Simulation summary

We ran r2SCAN on orthorhombic RuSc2B6 in Pbam and found that its cell volume per atom is 9.5 Å³ per atom.
We ran r2SCAN on Se substituting for As (site 2 of 3) in In5AlN3As3 in Cm (1 in 9) and found that its substitution energy E_sub is -0.61 eV.
We ran r2SCAN on tetragonal Pt5Ni4Mo in P4/mmm and found that its magnetic moment per atom is 0.00 μ_B/atom.
When hole-type charge carriers in rhombohedral Pt2RbS3 in R-3m is calculated with r2SCAN+SOC (remark: The undoped crystal's own electrons and holes change the coefficient by 10 μV/K or more up to 10¹⁸ per cm³ at 900 K, and the second set's often at heavier doping and lower temperature too. Those values hang on the gap, and on giving electrons and holes the same relaxation time. r2SCAN usually makes a gap too narrow. HSE06 gives these bands a gap of 2.07 eV), the (S²σ/τ)_max at T = 300 K is 13 ×10¹⁰ W/(m K² s), the (S²σ/τ)_max at T = 600 K is 16 ×10¹⁰ W/(m K² s) and the (S²σ/τ)_max at T = 900 K is 20 ×10¹⁰ W/(m K² s).